Computed values

- L21 GaNi2Hf: PBEsol (remark: without LO-TO splitting) highest zone-center phonon frequency 197 cm⁻¹
- arsenopyrite-type FeAsTe: r2SCAN (remark: without LO-TO splitting) highest zone-center phonon frequency 324 cm⁻¹